Simulation summary

1. Sr2IrIn in Amm2: r²SCAN distance to the convex hull 132 meV per atom, E_coh 3.61 eV atom⁻¹, density of states at the Fermi energy 0.47 per eV per atom, band-structure Sommerfeld coefficient γ_band 4.48 mJ/(mol K²), density 6.53 g/cm^3, formation enthalpy with spin-orbit coupling -0.318 eV atom⁻¹
2. Au6GeBi2 in P-3m1: r²SCAN distance to the convex hull 102 meV per atom, E_coh 3.12 eV atom⁻¹, density of states at the Fermi energy 0.34 per eV per atom, band-structure Sommerfeld coefficient γ_band 7.20 mJ/(mol K²), density 14.87 g/cm^3, formation enthalpy with spin-orbit coupling 0.135 eV atom⁻¹
3. Y2Fe3Rh in P6_3/mmc: r²SCAN distance to the convex hull 119 meV per atom, E_coh 4.83 eV atom⁻¹, density of states at the Fermi energy 0.62 per eV per atom, band-structure Sommerfeld coefficient γ_band 8.76 mJ/(mol K²), density 7.22 g/cm^3
4. Nb2NiPd in P4/mmm: r²SCAN distance to the convex hull 88 meV per atom, E_coh 5.60 eV atom⁻¹, density of states at the Fermi energy 0.81 per eV per atom, band-structure Sommerfeld coefficient γ_band 7.64 mJ/(mol K²), density 9.65 g/cm^3
5. Fe2Co in P-3m1: r²SCAN distance to the convex hull 49 meV per atom, E_coh 4.80 eV atom⁻¹, density of states at the Fermi energy 0.35 per eV per atom, band-structure Sommerfeld coefficient γ_band 2.49 mJ/(mol K²), density 8.24 g/cm^3
6. TaMnNi in Imma: r²SCAN distance to the convex hull 66 meV per atom, E_coh 5.46 eV atom⁻¹, density of states at the Fermi energy 1.03 per eV per atom, band-structure Sommerfeld coefficient γ_band 7.26 mJ/(mol K²), density 12.14 g/cm^3, formation enthalpy with spin-orbit coupling -0.180 eV atom⁻¹
7. La3FeBi in R3m: r2SCAN+rVV10 distance to the convex hull 134 meV per atom, E_coh 4.46 eV atom⁻¹, density of states at the Fermi energy 0.79 per eV per atom, band-structure Sommerfeld coefficient γ_band 9.30 mJ/(mol K²), density 7.88 g/cm^3, formation enthalpy with spin-orbit coupling -0.407 eV atom⁻¹
8. Zr8Ni3Ag in P4/mmm: r²SCAN distance to the convex hull 47 meV per atom, E_coh 5.40 eV atom⁻¹, density of states at the Fermi energy 0.61 per eV per atom, band-structure Sommerfeld coefficient γ_band 17.3 mJ/(mol K²), density 7.31 g/cm^3
9. ZrNb in Pmmn: r²SCAN distance to the convex hull 65 meV per atom, E_coh 6.00 eV atom⁻¹, density of states at the Fermi energy 1.30 per eV per atom, band-structure Sommerfeld coefficient γ_band 6.16 mJ/(mol K²), density 7.41 g/cm^3 [measured: Nb0.5Zr0.5 (alloy, bcc, Im-3m): Sommerfeld coefficient 8.3 mJ/(mol K²)]
10. KIn3 in Cmcm: r²SCAN distance to the convex hull 27 meV per atom, E_coh 2.24 eV atom⁻¹, density of states at the Fermi energy 0.31 per eV per atom, band-structure Sommerfeld coefficient γ_band 2.88 mJ/(mol K²), density 5.37 g/cm^3
11. Ce5ThS6 in C2/m: r²SCAN distance to the convex hull 6 meV per atom, E_coh 5.92 eV atom⁻¹, density of states at the Fermi energy 0.80 per eV per atom, band-structure Sommerfeld coefficient γ_band 22.7 mJ/(mol K²), density 6.45 g/cm^3, formation enthalpy with spin-orbit coupling -2.286 eV atom⁻¹
12. Y2IrPt3Ge4 in P-4m2: r²SCAN distance to the convex hull 14 meV per atom, E_coh 5.71 eV atom⁻¹, density of states at the Fermi energy 0.44 per eV per atom, band-structure Sommerfeld coefficient γ_band 10.3 mJ/(mol K²), density 11.44 g/cm^3, formation enthalpy with spin-orbit coupling -0.906 eV atom⁻¹
13. ScNiSi3 in Cmmm: r²SCAN distance to the convex hull 0.0 meV per atom, E_coh 5.18 eV atom⁻¹, density of states at the Fermi energy 0.24 per eV per atom, band-structure Sommerfeld coefficient γ_band 2.85 mJ/(mol K²), density 4.14 g/cm^3 [measured: ScNiSi3 (Amm2): density 4.09 g/cm³ (measured density)]
14. MnRuSi2 in Pmma: r²SCAN distance to the convex hull 141 meV per atom, E_coh 5.10 eV atom⁻¹, density of states at the Fermi energy 0.41 per eV per atom, band-structure Sommerfeld coefficient γ_band 3.88 mJ/(mol K²), density 7.62 g/cm^3
15. RhPt6Cu in P4/mmm: r²SCAN distance to the convex hull 4 meV per atom, E_coh 5.51 eV atom⁻¹, density of states at the Fermi energy 0.97 per eV per atom, band-structure Sommerfeld coefficient γ_band 18.32 mJ/(mol K²), density 18.86 g/cm^3, formation enthalpy with spin-orbit coupling -0.074 eV atom⁻¹
16. CsCrN2 in Fd-3m: r²SCAN distance to the convex hull 0.0 meV per atom, E_coh 4.01 eV atom⁻¹, density of states at the Fermi energy 0.25 per eV per atom, band-structure Sommerfeld coefficient γ_band 2.36 mJ/(mol K²), density 5.14 g/cm^3
17. Sr2CoB10 in Pbam: r²SCAN distance to the convex hull 64 meV per atom, E_coh 5.82 eV atom⁻¹, density of states at the Fermi energy 0.02 per eV per atom, band-structure Sommerfeld coefficient γ_band 0.8 mJ/(mol K²), density 4.15 g/cm^3
18. EuNi9Si2 in I4_1/amd: r²SCAN distance to the convex hull 0.0 meV per atom, E_coh 4.82 eV atom⁻¹, density of states at the Fermi energy 1.08 per eV per atom, band-structure Sommerfeld coefficient γ_band 30.6 mJ/(mol K²), density 8.41 g/cm^3
19. MnAg3Zn12 in P4/mmm: r²SCAN distance to the convex hull 33 meV per atom, E_coh 1.87 eV atom⁻¹, density of states at the Fermi energy 0.27 per eV per atom, band-structure Sommerfeld coefficient γ_band 10.1 mJ/(mol K²), density 8.29 g/cm^3
20. Cu6OF11 in P1: r²SCAN distance to the convex hull 44 meV per atom, E_coh 3.67 eV atom⁻¹, density of states at the Fermi energy 0.06 per eV per atom, band-structure Sommerfeld coefficient γ_band 2.5 mJ/(mol K²), density 5.01 g/cm^3
21. La4NSeS2 in P2/m: r²SCAN distance to the convex hull 68 meV per atom, E_coh 5.72 eV atom⁻¹, density of states at the Fermi energy 0.45 per eV per atom, band-structure Sommerfeld coefficient γ_band 8.48 mJ/(mol K²), density 6.01 g/cm^3
22. MgRh3Ga2 in P6/mmm: r²SCAN distance to the convex hull 387 meV per atom, E_coh 4.34 eV atom⁻¹, density of states at the Fermi energy 0.58 per eV per atom, band-structure Sommerfeld coefficient γ_band 8.16 mJ/(mol K²), density 7.94 g/cm^3
23. SrPd3Ag9 in C2/m: r²SCAN distance to the convex hull 23 meV per atom, E_coh 3.23 eV atom⁻¹, density of states at the Fermi energy 0.30 per eV per atom, band-structure Sommerfeld coefficient γ_band 9.2 mJ/(mol K²), density 9.47 g/cm^3
24. Fe2N in P-1: r²SCAN distance to the convex hull 88 meV per atom, E_coh 4.73 eV atom⁻¹, density of states at the Fermi energy 0.47 per eV per atom, band-structure Sommerfeld coefficient γ_band 3.33 mJ/(mol K²), density 6.81 g/cm^3 [measured: Fe2N (phase not stated): density 7.08 g/cm³ (X-ray density)]